Computed values

At the optB86b-vdW level, MgAgAs-type TiPtGe (ε_biax = -3% in the (110) plane) shows an energy relative to the unstrained cell of 28.81 meV/atom and a mean in-plane stress, positive in tension of -9.171 GPa.
According to DFT (r2SCAN), Ca4HfC9 (Im-3m) has a density of 3.85 g/cm³, an energy above competing phases of 67 meV/atom and a cohesive energy of 6.23 eV/atom.
At the DFT (r2SCAN) level, Ti3Mn4Ge4 (#71) shows a plasma frequency of 2.30 eV, a rms Fermi velocity of 2.41 ×10⁵ m/s, a resistivity times mean free path of 24.4 ×10⁻¹⁶ Ω m², a lowest plasma frequency of 1.61 eV, a highest plasma frequency of 2.88 eV and a resistivity times mean free path along best axis of 16.4 ×10⁻¹⁶ Ω m².
At the r²SCAN + spin-orbit coupling level, MgAgAs-type ScAuSn (remark: The undoped crystal's own electrons and holes change the coefficient by 10 μV/K or more up to 10¹⁹ per cm³ at 300 K, up to 10²⁰ at 600 K and up to 10²⁰ at 900 K, and the second set's often at heavier doping and lower temperature too. Those values, of which some even have their sign reversed, hang on the gap, and on giving electrons and holes the same relaxation time. r2SCAN usually makes a gap too narrow. HSE06 gives these bands a gap of 0.17 eV) shows a undoped conductivity over relaxation time (300 K) of 0.55 ×10¹⁸ per Ω m s, a undoped conductivity over relaxation time (600 K) of 3.4 ×10¹⁸ per Ω m s and a undoped conductivity over relaxation time (900 K) of 8.0 ×10¹⁸ per Ω m s.
At the HSE06 + spin-orbit coupling level, holes in Ca2P2S6 (#14) shows a Seebeck coefficient at 300 K (doping 1e+18 per cm³) of 691 μV/K, a Seebeck coefficient at 300 K (doping 1e+19 per cm³) of 493 μV/K, a Seebeck coefficient at 300 K (doping 1e+20 per cm³) of 297 μV/K and a Seebeck coefficient at 300 K (doping 1e+21 per cm³) of 118 μV/K.
According to r²SCAN+U, Mn3Fe3(PO4)4 (P21) has a volume of 11.9 Å³/atom.
According to DFT (r2SCAN), YTi2Pt9 (P4/mmm) has a bulk modulus of 229 GPa.
According to r²SCAN+U, Sr2Cu3O5 (Immm) has a calculated band gap of 1.03 eV.